Within r2SCAN meta-GGA, Zr₃O (R-3c, No. 167) (+3% biaxial strain in the (11-20) plane) is found to have an ε_⊥ (normal to the (11-20) plane) of -3.366 %. hexagonal Pd₂Si (-1% biaxial strain in the (11-20) plane) was studied in r2SCAN meta-GGA, where its ε_⊥ (normal to the (11-20) plane) equals 1.471 %.